Computed values

Pr3Ru3I in P-62m / DFT-r2SCAN (remark: 4f moments left out; the magnetic order is undecided) / total spin moment: 1.39 μB/formula unit